zinc-blende AlAs (space group F-43m) by derived from first-order quasi-harmonic phonons in HSE06 (with r2SCAN's k-mesh correction) -> thermal expansion mismatch (HSE06 mean α_L at 300 K vs. 17 × 10⁻⁶/K) 12.95 ppm/°C